compound, space group, method, linear dichroism at the N 1s absorption edge [Mb], energy of the first N K-edge peak below the conduction band minimum (BSE) [eV]
CdIn2GeN4, Pmn21, BSE on r2SCAN, 0.94, -3.5